Computed values

(311)-oriented K<sub>4</sub>SnO surface (space group #216) | PET-MAD, on structures that it relaxed and DFT didn't (remark: on the second side of (311), N next to K, H to K and O) | dissociation barrier of adsorbed NH<sub>3</sub> (MLIP, on MLIP-relaxed structures): 0.01 eV | MLIP transition-state energy for NH<sub>3</sub> dissociation on MLIP-relaxed structures: -0.63 eV
La<sub>2</sub>FeSbO<sub>7</sub> (space group #74) | r2SCAN+U | magnetic moment per atom: 0.00 Bohr magnetons per atom
SrAg<sub>2</sub>InGa (space group #44) | r2SCAN | G-modulus: 18.1 GPa | modulus of elasticity: 49.1 GPa | Poisson ratio (ν): 0.36 | calculated density: 6.86 g/cm3 | B: 56.5 GPa | A^U: 0.84
Gd<sub>2</sub>GeO<sub>5</sub> (space group #14) | r2SCAN | G-modulus: 47.6 GPa | modulus of elasticity: 125 GPa | Poisson ratio (ν): 0.32 | calculated density: 7.10 g/cm3 | B: 101 GPa | A^U: 1.5 [lab value: density = 7.07 g/cm³]
AgPdO<sub>2</sub> (space group #53) | r2SCAN shifted to the HSE06 gap | RI at 589 nm (along a): 2.34 | real part of the refractive index for E ∥ b at 589 nm: 1.00 | index of refraction along c at a wavelength of 589 nm: 0.80
InSbSSe<sub>2</sub> (space group #156), +1.5% [11-20]/[1-100] shear strain | PET-OMAD-S+D3(BJ) (machine-learned potential) | lowest ω<sub>opt</sub>(Γ) (< 0 if imaginary): 46.84 cm-1
La2AsTe (space group R-3m) | LDA | lowest ω<sub>opt</sub>(Γ) (< 0 if imaginary): 104.8 cm-1
GaN/Al<sub>0.9</sub>Ga<sub>0.1</sub>O<sub>0.91</sub>N<sub>0.39</sub> interface | r2SCAN with hybrid band edges (remark: a learned potential made the glass) | valence band offset (VBO, barrier for holes): 0.097 eV